OFR2 gives cubic SrCaGe (F-43m) a directionally averaged hole effective mass (harmonic mean) of 0.600 m₀. DFT-r2SCAN gives cubic ThNi4Cd (F-43m) a volume per atom of 14.9 Å³ per atom.